Computed values

compound  symmetry  case  functional  remark  result
Li₂CrTc₃O₈  R3m  -  HSE  -  max abs(m) in Cr atomic spheres 2.48 μB; max abs(m) in Tc atomic spheres 0.45 μB
BaCaSiS4  P21/m  -  r2SCAN+rVV10  -  electron occupation of the 5p subshell per barium atom 6.0; centre of gravity of the occupied Ba 5p states with respect to the top of the valence band -12.16 eV; electron occupation of the 3p subshell per silicon atom 2.3; electron occupation of the 3p subshell per sulfur atom 5.0; centre of gravity of the occupied S 3p states with respect to the top of the valence band -1.97 eV
CaMoF6  R-3  (01-12) surface, ending in F over 2 F  r2SCAN+U  -  height of occupied surface states above the valence-band maximum (VBM) 0.39 eV; mean in-plane tensile surface stress 0.0 N/m
P63/mmc Hf(10-11) on P63/mmc LiNbO2(0001)  -  -  r2SCAN+rVV10  -  shortest distance across the interface 2.93 Å; dipole potential step across the interface 2.38 eV
Cs₂Ac₂PaSe₆  C2/m  -  r2SCAN+rVV10  -  V_zz(Cs) -8.29 ×10²¹ V/m²; Cs-site field-gradient asymmetry parameter 0.19; magnitude of the Cs quadrupole coupling constant 0.687 MHz; highest nuclear quadrupole resonance frequency of cesium 0.147 MHz; V_zz(Ac) 14.4 ×10²¹ V/m²; Ac-site field-gradient asymmetry parameter 0.02
Mn₂Ni₉Ge  P4/mmm  -  r²SCAN  -  V_zz(Mn) 0.23 ×10²¹ V/m²; Mn-site field-gradient asymmetry parameter 0.00; magnitude of the Mn quadrupole coupling constant 1.83 MHz; highest nuclear quadrupole resonance frequency of manganese 0.549 MHz
Be₂SbI(101) surface  I4̄2d  -  r2SCAN+rVV10  -  surface energy σ 0.50 J/m2
ZnPt(CN)₄  P4₂/mcm  -  r²SCAN  -  Zn-projected ⟨ω_ph⟩ 191 cm^-1; Pt-projected ⟨ω_ph⟩ 131 cm^-1; C-projected ⟨ω_ph⟩ 741 cm^-1; N-projected ⟨ω_ph⟩ 571 cm^-1
YCr₂AlO₆  R3  -  MACE-MPA-0+D3(BJ) (machine-learned potential)  without LO-TO splitting  maximum zone-center phonon frequency (no LO-TO splitting) 734 cm^-1
BeCr2O4  Pnma  -  r2SCAN+U  -  density of states effective mass for electrons 4.8 m₀; effective DOS N_c (T = 300 K) 2.7e+20 per cm³; gap to the next-higher conduction band in the same spin channel 0.26 eV; m_h* 12 m₀; density of states effective mass of holes 21 m₀; valence-band effective DOS at 300 K 2.5e+21 per cm³
HoSI  Pmmn  at T = 600 K  r2SCAN+rVV10  -  cubic force at classical thermal amplitudes (% of harmonic) 27; percentage contribution of four-phonon processes to the scattering of heat-carrying phonons 33; percentage of κ_lat carried by phonon coherences 7
MgHf₄N₅  I4/m  -  r²SCAN  -  formation energy -1.83 eV per atom